Q: What does GGA-PBE give for Ni1 Si4 Zr2 in #63?
A: The volume of the unit cell is 445.8 Å³, the number of formula units Z is 4 and the volume per atom is 15.92 Å³.

Task: estimate the r2SCAN meta-GGA result for Ba1 O4 Sb2 in #12.
Answer: volume of the unit cell 605.4 Å³, number of formula units Z 4 and volume per atom 21.62 Å³

Q: What does GGA-PBE give for CdZnSb4 in F222?
A: The volume of the unit cell is 734.7 Å³, the number of formula units Z is 4 and the volume per atom is 30.61 Å³.

Task: estimate the r2SCAN meta-GGA result for Hf2 Lu1 Na1 O6 in #146.
Answer: volume of the unit cell (hexagonal axes) 382.5 Å³ and number of atoms in the cell 30

Q: What does PET-OMat-S (machine-learned potential) give for Cu1 Hf1 Ir2 in #139?
A: The volume of the unit cell (Z = 2) is 122.6 Å³ and the volume per atom is 15.32 Å³.

Task: estimate the MACE-MPA-0 (machine-learned potential) result for Al1 Ni6 Ti1 in #123.
Answer: volume of the unit cell (Z = 1) 92.45 Å³ and volume per atom 11.56 Å³

Q: What does r2SCAN+SOC give for Cd2GaAl in C2/m?
A: The volume of the unit cell is 157.6 Å³ and the number of formula units Z is 2.

Q: What does r2SCAN meta-GGA give for Eu1 Ge1 N2 in #122?
A: The volume of the unit cell (Z = 4) is 224.6 Å³.

Q: What does r2SCAN meta-GGA give for Li1 S1 in #2?
A: The volume of the unit cell is 71.57 Å³ and the number of atoms in the cell is 4.

Q: What does r2SCAN meta-GGA give for In2 S1 in #12?
A: The volume of the unit cell (Z = 4) is 313.2 Å³ and the volume per atom is 26.10 Å³.

Task: estimate the HSEsol result for B2 Co3 Fe1 in #42.
Answer: volume of the unit cell 209.5 Å³, number of atoms in the cell 24 and volume per atom 8.728 Å³

Task: estimate the r2SCAN meta-GGA result for Mg2 O4 Pt1 in #65.
Answer: volume of the unit cell (Z = 2) 154.3 Å³ and volume per atom 11.02 Å³

Task: estimate the r2SCAN meta-GGA result for Al9 Ni1 Ru2 Ta4 in #99.
Answer: volume of the unit cell 241.9 Å³, number of atoms in the cell 16 and volume per atom 15.12 Å³

Q: What does r2SCAN meta-GGA give for Cs4CuAgP2 in C2/m?
A: The volume of the unit cell (Z = 2) is 545.3 Å³ and the volume per atom is 34.08 Å³.

Q: What does r2SCAN meta-GGA give for Mg1 N4 Sc2 Ta1 in #10?
A: The volume of the unit cell is 86.24 Å³ and the number of formula units Z is 1.

Task: estimate the rigid-ion Morse (force field) result for Ba2 O6 Ti1 Zr1 in #123.
Answer: volume of the unit cell 137.7 Å³ and number of atoms in the cell 10